Calculated properties

| formula | symmetry | system | theory | result | measured |
|---|---|---|---|---|---|
| half-Heusler CoZrAs | - | - | AM05 | lowest optical phonon at the zone centre (negative if imaginary) 225.3 cm⁻¹ | - |
| cubic TiC | - | - | PBE | bulk modulus 253 GPa | bulk modulus = 242 GPa (cubic, polycrystal, 293 K) |
| zinc-blende AlAs | - | uniaxial [110] strain of -3.6%, laterally clamped | GW (G0W0 from PBEsol) | computed smallest direct gap 2.920 eV | unstrained AlAs (zincblende, F-43m): smallest direct gap = 3.03 eV (300 K, excitonic gap, photoluminescence) |
| GaNaCl$_4$ | P2$_1$2$_1$2$_1$, #19 | - | r²SCAN+rVV10 | density 2.61 g/cm³; energy above competing phases -63 meV/atom; cohesive energy 3.26 eV/atom | - |
| Hg$_2$O | C2/c, #15 | temperature: 600, doping: 20 | a relaxation time of 10 fs in r²SCAN with spin-orbit coupling | peak power factor with electrons at 600 K for 10 fs 8.2 μW/(cm K²); peak power factor with holes at 600 K for 10 fs 40.3 μW/(cm K²) | - |
| NiAs-type VP | - | - | TPSS | computed band gap 0.00 eV | - |
| FrTi2F6 | C2/c | - | r²SCAN+U | largest atomic moment 1.29 μB; magnetisation 0.23 T; lead of parallel spins over the best other order 5 meV per magnetic atom | - |
| CrAlO$_3$ | R3c, #161 | - | r²SCAN+U | computed least direct gap 3.27 eV | - |